According to r2SCAN, SrLaGaO₄ (strontium lanthanum gallate) (I4mm) (calculated at 300 K) has a lattice thermal conductivity (a) of 4.1 W/(m K), a lattice thermal conductivity (b) of 4.1 W/(m K) and a lattice thermal conductivity (c) of 4.0 W/(m K).
At the r2SCAN level, YMgCu₂Si₂ (P3̄m1) shows a mean Bader basin volume (Y) of 15.4 Å³, a mean Bader basin volume (Mg) of 5.4 Å³, a mean Bader basin volume (Cu) of 16.8 Å³ and a mean Bader basin volume (Si) of 22.1 Å³.
At the r2SCAN level, Zr₂As₂TeS (Imm2) shows a field gradient Vzz (As) of 22.2 ×10²¹ V/m², a field gradient's asymmetry (As) of 0.32, a quadrupole coupling size (As) of 167 MHz, a highest NQR line (As) of 84.9 MHz, a field gradient Vzz (Te) of 13.9 ×10²¹ V/m² and a field gradient's asymmetry (Te) of 0.46.
According to HSE06, a phosphorus-for-selenium substitution (P_Se) (next to 3 Mo and 1 Y) in YMo₆Se₈ (R3̄) (1/16 substitution) has a density of states within about 0.4 eV of the Fermi level of 0.251 states/eV per atom.
At the an optimally tuned hybrid (PBE-based) level, AgZn₂GaS₄ (I4̄2m) shows a tuned share of exact exchange at short range of 29.0 % and a spread of the Wannier function that it's tuned on of 2.05 Å².
According to r2SCAN, Y₃Ag₂ (I4/mmm) has an elastic constant (C11) of 102 GPa, an elastic constant (C12) of 40.7 GPa, an elastic constant (C13) of 43.5 GPa, an elastic constant (C33) of 96.0 GPa, an elastic constant (C44) of 35.8 GPa and an elastic constant (C66) of 32.3 GPa.
At the r2SCAN level, Mg₁₄NiCoO₁₆ (P4/mmm) shows a Curie Weiss temperature of -195 K and a fastest magnon speed of 28 km/s.
At the LDA level, Ca₃Ag₂Si (P4/mmm) shows a computed band gap of 0.00 eV.